Calculated properties

Mg<sub>4</sub>Zn<sub>3</sub>CdS<sub>8</sub> (P1)
functional: r2SCAN
cell volume: 348.1 Å³
number of formula units Z: 1
volume per atom: 21.76 Å³

Li<sub>3</sub>PdGa (R3m)
functional: PBEsol
unit cell volume (hexagonal axes): 214.8 Å³
number of formula units Z: 3

SrZn2Ag (P4/mmm)
functional: PET-OMat-S (machine-learned potential)
cell volume V: 90.26 Å³
number of atoms in the cell: 4

TcFe<sub>2</sub>Co (Cmcm)
functional: PBEsol
cell volume V: 173.1 Å³
number of atoms in the cell: 16
volume per atom: 10.82 Å³

Ta4V2Ni3Si3 (Amm2)
functional: r2SCAN
unit cell volume: 323.8 Å³
number of atoms in the cell: 24

Sr<sub>2</sub>PtAlO<sub>6</sub> (P-1)
functional: r2SCAN
unit cell volume: 115.2 Å³
number of formula units Z: 1

ZrCuSi (Pnma)
functional: PBEsol
conventional cell volume: 181.9 Å³
number of formula units Z: 4
volume per atom: 15.16 Å³

ZnAl<sub>2</sub>Ge (P4/mmm)
functional: r2SCAN
cell volume V (Z = 1): 65.12 Å³
volume per atom: 16.28 Å³

Cs2AgCuTe2 (Amm2)
functional: MACE-MPA-0 (machine-learned potential)
volume of the conventional unit cell (12 atoms): 446.3 Å³
volume per atom: 37.19 Å³

Y<sub>2</sub>In<sub>2</sub>AlN<sub>5</sub> (R-3m)
functional: PBEsol
cell volume V (hexagonal axes, 30 atoms): 372.0 Å³

CrPt<sub>12</sub>Zn<sub>3</sub> (P4/mmm)
functional: PET-OMat-S (machine-learned potential)
conventional cell volume: 240.4 Å³
number of atoms in the cell: 16

TaW<sub>2</sub>C<sub>2</sub> (P6<sub>3</sub>/mmc)
functional: PBEsol
conventional cell volume: 123.0 Å³
number of atoms in the cell: 10